DFT results

compound  symmetry  system  method  result
MgHg2Zn3Se6  P3m1, no. 156  -  GGA-PBEsol  bulk modulus B0 55 GPa
MgAlF5  C2/c, no. 15  -  r²SCAN  bulk-to-shear modulus ratio 2.10; longitudinal sound velocity 7.04 km/s; transverse sound velocity 3.80 km/s; average speed of sound 4.24 km/s; Debye characteristic temperature 568 K; minimum lattice contribution to the thermal conductivity 1.7 W/mK
Ba4SrTe5  R-3m  -  HSE  calculated smallest direct band-gap energy Eg,dir 2.77 eV; calculated electronic band gap Eg with SOC included 2.00 eV; calculated SOC-corrected minimum direct gap 2.49 eV
huntite-type neodymium aluminium borate  -  -  r²SCAN  rms thermal displacement of O atoms parallel to c at 298 K 0.081 Å; rms thermal displacement of O atoms normal to the c axis at 298 K 0.068 Å
LiAgYCl5  C2/c, no. 15  -  r²SCAN+rVV10  EFG tensor eigenvalue Vzz for Li 0.044 ×10²¹ V/m²; EFG asymmetry parameter η at the Li site 0.24; Li quadrupolar coupling constant CQ (absolute value) 0.043 MHz; highest ν_NQR(Li) 0.022 MHz; EFG tensor eigenvalue Vzz for Ag 7.08 ×10²¹ V/m²; EFG asymmetry parameter η at the Ag site 0.47
FeF6  C2/c, no. 15  -  r²SCAN+U+rVV10  average iron spin moment with its induced spin polarisation included 4 Bohr magnetons
KZrAsO5  C2/c, no. 15  -  r²SCAN+D3(BJ)-ATM  electron effective mass 0.62 m₀
(11-20) In2Bi surface  P63/mmc, no. 194  outermost layer In2Bi, subsurface In2Bi  r²SCAN+rVV10  displacement of surface indium atoms away from the middle of the slab -0.03 Å; displacement of surface bismuth atoms away from the middle of the slab -0.05 Å
C12H14CdN4O7S  Cc, no. 9  -  r²SCAN+rVV10  ΔE_hull 421 meV per atom; energy of cohesion 4.56 eV per atom; ρ 1.94 g/cm3
BaMg2P2  P-3m1, no. 164  Ba-site La, growth conditions most conducive to defect formation  r²SCAN+rVV10 with HSE06 band edges  formation energy in the +1 charge state with the Fermi level at the valence band maximum -1.38 eV; formation energy in the 0 charge state with the Fermi level at the valence band maximum 0.38 eV
CsNa2Be6(BO3)5  C2, no. 5  -  HSE  calculated bandgap energy 6.19 eV
BeGeCl4  Cmcm, no. 63  -  HSE  calculated smallest direct band-gap energy Eg,dir 4.96 eV; calculated electronic band gap Eg with SOC included 4.89 eV